When lithium iodide (LiI) (Fm3̄m) is calculated with DFT-PBEsol, the unit cell volume (8 atoms) is 207.0 Å³. When W3SeS5 (Cm) is calculated with MACE-MPA-0+D3(BJ) (machine-learned potential), the volume of the conventional unit cell is 328.3 Å³ and the number of formula units Z is 2. When MoSi2-type Al₂Fe (I4/mmm) is calculated with DFT-PBEsol, the unit cell volume (6 atoms) is 74.81 Å³. When AlGa₂N₄Sc (P4̄m2) is calculated with DFT-PBEsol, the unit cell volume is 94.60 Å³ and the number of formula units Z is 1. We ran DFT (r2SCAN) on ordered BaSe₀.₂S₀.₆Te₀.₂ (Imm2) and found that its cell volume V is 719.8 Å³ and its number of atoms in the cell is 20. We ran rVV10 on C₅H₁₃N₃O₃ (P1̄) (remark: doubtful: the cell isn't fully relaxed) and found that its unit-cell volume (Z = 2) is 422.5 Å³. We ran PET-OMat-S (machine-learned potential) on InGa3As4 (Amm2) and found that its unit cell volume is 404.6 Å³ and its number of atoms in the cell is 16. When BiBr₆Li (R3̄) is calculated with r²SCAN+rVV10, the conventional cell volume (hexagonal axes, 24 atoms) is 694.8 Å³ and the volume per atom is 28.95 Å³. We ran CHGNet 0.3.0 (machine-learned potential) on PtNiAl2 (P4/mmm) and found that its unit cell volume (4 atoms) is 53.55 Å³. When AlAs₄GaMgSn (I4̄) is calculated with DFT (r2SCAN), the volume of the unit cell is 401.3 Å³ and the number of formula units Z is 2. When kesterite copper zinc tin selenide is calculated with DFT (r2SCAN), the cell volume (16 atoms) is 369.9 Å³. When CrHfN₂W₂ (P4mm) is calculated with MACE-MPA-0 (machine-learned potential), the volume of the conventional unit cell (Z = 1) is 71.38 Å³.